Simulation summary

## PtZn3 (space group Pm-3m)
r2SCAN, for the best-conducting or the mean polarisation results
remark: above a zero of ε1 at 3.96 eV that is too damped to count
energy of the lowest plasmon for the best-conducting or the mean polarisation: 14.78 eV

## orthorhombic K2Cu3Se3 (space group Cmcm)
r2SCAN+rVV10, for the best-conducting or the mean polarisation results
energy of the lowest plasmon for the best-conducting or the mean polarisation: 1.75 eV

## tetragonal Hf2TaGe2 (space group P4/mbm)
r2SCAN, for the best-conducting or the mean polarisation results
remark: above a zero of ε1 at 0.82 eV that is too damped to count
energy of the lowest plasmon for the best-conducting or the mean polarisation: 19.15 eV